crystal, space group, method, result
Sc6Ni16Si7, Fm-3m, r²SCAN, ωp 2.76 eV; Fermi-surface rms average of vF 2.41 ×10⁵ m/s; interconnect figure of merit ρλ 17.3 ×10⁻¹⁶ Ω m²; transport spin polarization Pt 1 %
Y5In3, "I4/mcm, tetragonal", r²SCAN, ωp 2.07 eV; Fermi-surface rms average of vF 2.94 ×10⁵ m/s; interconnect figure of merit ρλ 39.1 ×10⁻¹⁶ Ω m²; lowest plasma frequency ωp 1.41 eV; maximum plasma energy ħω_p 2.97 eV; resistivity scaling figure of merit ρλ for the best axis 21.9 ×10⁻¹⁶ Ω m²
Ag8Au2Ga, "C2/m, monoclinic", r²SCAN, ωp 7.11 eV; Fermi-surface rms average of vF 11.1 ×10⁵ m/s; interconnect figure of merit ρλ 11.3 ×10⁻¹⁶ Ω m²; lowest plasma frequency ωp 6.76 eV; maximum plasma energy ħω_p 7.31 eV; resistivity scaling figure of merit ρλ for the best axis 10.7 ×10⁻¹⁶ Ω m²
MoPd12Ga3, "P4/mmm, tetragonal", r²SCAN, ωp 2.93 eV; Fermi-surface rms average of vF 2.90 ×10⁵ m/s; interconnect figure of merit ρλ 18.6 ×10⁻¹⁶ Ω m²; lowest plasma frequency ωp 1.89 eV; maximum plasma energy ħω_p 3.33 eV; resistivity scaling figure of merit ρλ for the best axis 15.1 ×10⁻¹⁶ Ω m²